First-principles data

r2SCAN+rVV10 run on Bi2InMg2 (P4/mbm, #127) finished: ρλ along the worst axis = 33.0 ×10⁻¹⁶ Ω m²
r2SCAN meta-GGA run on Ni2Zn (P-3m1) finished: Ni 3d PDOS at EF (states/eV/Ni atom) = 0.57, Zn 3d PDOS at EF (states/eV/Zn atom) = 0.011
r2SCAN meta-GGA run on AuS2Se3Y6 (C2/m, #12) finished: ρλ along the worst axis = 39.4 ×10⁻¹⁶ Ω m²
r2SCAN+rVV10 run on Zn0.78Ga0.22O1.11 glass (remark: a learned potential made the glass) finished: Cahill minimum lattice thermal conductivity at 300 K = 0.93 W/(m K), Cahill–Pohl κ_min in the high-temperature limit = 1.0 W/(m K), longitudinal sound velocity vl = 5.05 km s⁻¹, transverse sound velocity vt = 2.48 km s⁻¹